Cu3Ga (P63/mmc) by DFT-r2SCAN => shear modulus 51 GPa, modulus of elasticity in tension 137 GPa
Cu1 H1 (P6_3mc, No. 186) by DFT-r2SCAN => shear modulus 36.6 GPa, modulus of elasticity in tension 99.7 GPa, Poisson's ratio (μ) 0.36, density 6.81 g/cm3, bulk modulus 119 GPa, A^U 0.01 [expt.: density = 6.41 g/cm³ (wurtzite), bulk modulus = 72.5 GPa (298 K, DAC XRD compression)]
Hf3Ti2Zn3 (Immm) by DFT-r2SCAN => shear modulus 55.0 GPa, modulus of elasticity in tension 143 GPa, Poisson's ratio (μ) 0.30, density 9.68 g/cm3, bulk modulus 120 GPa, A^U 2.0
B2 Ba1 O6 Zr1 (R-3c, No. 167) by DFT-r2SCAN => shear modulus 36 GPa, modulus of elasticity in tension 96 GPa
Dy2Mo2O7 (I41/a) by r2SCAN+U => shear modulus 94.0 GPa, modulus of elasticity in tension 244 GPa, Poisson's ratio (μ) 0.30, density 7.68 g/cm3, bulk modulus 200 GPa, A^U 0.02
C5H10N7NaO2 (P-1) by r2SCAN+rVV10 => shear modulus 9.7 GPa, modulus of elasticity in tension 25.4 GPa, Poisson's ratio (μ) 0.31, density 1.63 g/cm3, bulk modulus 19.5 GPa, A^U 2.1
Ca1 Cd2 Cu1 (Cmcm, No. 63) by DFT-r2SCAN => shear modulus 25 GPa, modulus of elasticity in tension 66 GPa
In1 Se2 Sr1 (P4/mmm, No. 123) by r2SCAN+rVV10 => shear modulus 21.5 GPa, modulus of elasticity in tension 56.4 GPa, Poisson's ratio (μ) 0.31, density 5.37 g/cm3, bulk modulus 50.8 GPa, A^U 1.0
Fe2 Pt1 Rh1 (Cmmm, No. 65) by DFT-r2SCAN => shear modulus 95.8 GPa, modulus of elasticity in tension 250 GPa, Poisson's ratio (μ) 0.31, density 12.6 g/cm3, bulk modulus 214 GPa, A^U 1.0
Ir1 O6 Sm2 (I4_1/a, No. 88) by DFT-r2SCAN => shear modulus 59 GPa, modulus of elasticity in tension 153 GPa
La1 Pd1 Sr1 (Cmcm, No. 63) by r2SCAN+rVV10 => shear modulus 11.6 GPa, modulus of elasticity in tension 30.8 GPa, Poisson's ratio (μ) 0.33, density 5.34 g/cm3, bulk modulus 28.8 GPa, A^U 0.96
Ba3 Bi7 K4 O21 (R3, No. 146) by r2SCAN+rVV10 => shear modulus 79 GPa, modulus of elasticity in tension 197 GPa